Q: What does r2SCAN give for YAlO2S (P4mm, tetragonal)?
A: The rms displacement of S along c at 298 K is 0.065 Å and the root-mean-square displacement of sulfur perpendicular to the c axis at 298 K is 0.079 Å.

Task: estimate the rev-vdW-DF2 result for the (11-20) SnHgS2 surface (P-3m1, trigonal) (t_film = 7.3 Å).
Answer: surface electron affinity χ 4.36 eV

Q: What does r2SCAN+rVV10 give for Fm-3m Mg2Ge(110) on P63mc CdS(10-10)?
A: The separation work is 0.77 J/m^2, the smallest cross-interface atomic separation is 2.46 Å and the interfacial dipole is -1.24 eV.

Task: estimate the r2SCAN + spin-orbit coupling result for RbCdVCl6 (C2).
Answer: magnetic anisotropy energy density 0.0008 MJ/m³ and MAE 0.0013 meV per magnetic atom